Pd3NaAg2O6 (space group P2/m); PBEsol+DMFT; Sommerfeld coefficient γ: 9.17 mJ/(mol K²)
Ni-Au-In compound Ni<sub>2</sub>AuIn (space group P4/mmm, no. 123); PBEsol+DMFT; Sommerfeld coefficient γ: 6.244 mJ/(mol K²)
corundum-type vanadium sesquioxide (V2O3) (space group R-3c, no. 167); PBEsol+DMFT; Sommerfeld coefficient γ: 77.00 mJ/(mol K²)
Y-Fe-Al compound Y<sub>2</sub>FeAl<sub>6</sub> (space group Fm-3m, no. 225); PBEsol+DMFT (remark: doubtful: differences from other cells or methods may come from unequal k-meshes, smearings or other settings); Sommerfeld coefficient γ: 19.512 mJ/(mol K²)
La-Co compound LaCo (space group P6<sub>3</sub>/mmc, no. 194); PBEsol+DMFT; Sommerfeld coefficient γ: 16.790 mJ/(mol K²)
lanthanum cobalt germanide (LaCoGe) (space group P4/nmm, no. 129), (001) plane strained biaxially by -1.5%; PBEsol+DMFT; Sommerfeld coefficient γ: 11.295 mJ/(mol K²)
ZrV<sub>2</sub>S<sub>5</sub>Te (space group P3m1, no. 156); PBEsol+DMFT; Sommerfeld coefficient γ: 39.375 mJ/(mol K²)
HoFe3B2 (space group P6/mmm); PBEsol+DMFT; Sommerfeld coefficient γ: 40.188 mJ/(mol K²)
Ba2SrRuO6 (space group I4/m); PBEsol+DMFT; Sommerfeld coefficient γ: 67.75 mJ/(mol K²)
W-Ir-Co compound WIrCo<sub>2</sub> (space group Cmcm, no. 63), (001) surface, 8.3 Å slab; PBEsol+DMFT; Sommerfeld coefficient γ: 23.428 mJ/(mol K²)
ruthenium iridium oxide (Ru<sub>2</sub>IrO<sub>6</sub>), (0001)-oriented slab, film thickness ~8 Å, {111}-oriented with respect to the parent cubic axes; PBEsol+DMFT; Sommerfeld coefficient γ: 10.080 mJ/(mol K²)
Hf-Ni-Li compound HfNi<sub>4</sub>Li (space group F-43m, no. 216); PBEsol+DMFT; Sommerfeld coefficient γ: 17.688 mJ/(mol K²)
titanium cobalt arsenide (TiCo<sub>2</sub>As<sub>2</sub>) (space group P-3m1, no. 164), +1.5% uniaxial deformation along [1-100], cell otherwise fixed; PBEsol+DMFT; Sommerfeld coefficient γ: 14.735 mJ/(mol K²)
VNbWP3 (space group R3); PBEsol+DMFT; Sommerfeld coefficient γ: 8.190 mJ/(mol K²)
rhodium germanide (RhGe<sub>2</sub>) (space group Fm-3m, no. 225); PBEsol+DMFT; Sommerfeld coefficient γ: 2.967 mJ/(mol K²)
vanadium molybdenum oxide (V<sub>2</sub>MoO<sub>6</sub>) (space group P-31m, no. 162); PBEsol+DMFT; Sommerfeld coefficient γ: 81.288 mJ/(mol K²)